Cu7 Pt1 (Fm-3m, cubic) | the Boltzmann equation for a metal (r2SCAN, scaled by Ziman's formula, with PBEsol's spin-orbit correction) | r2SCAN Ziman electron-phonon resistivity at 77 K, SOC-corrected where applicable: 0.56 μΩ cm